- Yb<sub>3</sub>O<sub>4</sub>Br [Cmcm, No. 63]: hybrid DFT (HSE06) theoretical least direct gap 4.51 eV
- K<sub>6</sub>CoS<sub>4</sub> [P6<sub>3</sub>mc, No. 186]: hybrid DFT (HSE06) theoretical least direct gap 2.94 eV
- K2LiCrCl6 [P-3m1]: r2SCAN+U+rVV10 theoretical least direct gap 3.07 eV
- C<sub>20</sub>H<sub>36</sub>N<sub>2</sub>O<sub>4</sub> [P-1, No. 2]: r2SCAN+rVV10 theoretical least direct gap 3.48 eV
- Li<sub>5</sub>SbS<sub>3</sub>I<sub>2</sub> [Pnnm, No. 58]: hybrid DFT (HSE06) theoretical least direct gap 3.41 eV, theoretical band gap with spin-orbit coupling 3.37 eV, theoretical least direct gap with spin-orbit coupling 3.37 eV
- Ba4TiRu3O12 [R-3m]: hybrid DFT (HSE06) theoretical least direct gap 1.45 eV
- AcFeO<sub>3</sub> [Imma, No. 74]: hybrid DFT (HSE06) theoretical least direct gap 3.75 eV, theoretical band gap with spin-orbit coupling 3.68 eV
- MgCrV(PO4)2(OH)2 [P-1]: hybrid DFT (HSE06) theoretical least direct gap 3.29 eV
- GdSI [Pmmn, No. 59]: hybrid DFT (HSE06) theoretical least direct gap 3.58 eV, theoretical band gap with spin-orbit coupling 3.40 eV
- Rb<sub>2</sub>YGaCl<sub>6</sub> [R-3, No. 148]: hybrid DFT (HSE06) theoretical least direct gap 4.42 eV, theoretical band gap with spin-orbit coupling 4.42 eV
- cotunnite-type strontium dihydride [Pnma, No. 62]: B3LYP theoretical least direct gap 5.54 eV
- Ra<sub>2</sub>HfS<sub>4</sub> [I4/mmm, No. 139]: hybrid DFT (HSE06) theoretical least direct gap 1.84 eV, theoretical band gap with spin-orbit coupling 1.73 eV, theoretical least direct gap with spin-orbit coupling 1.73 eV